Computed values

BiIn2Au [P-3m1] / r²SCAN+rVV10 / formation energy per atom: -0.18 eV/atom
PrPt [Cmcm] / r2SCAN / volume per atom: 24.7 A^3/atom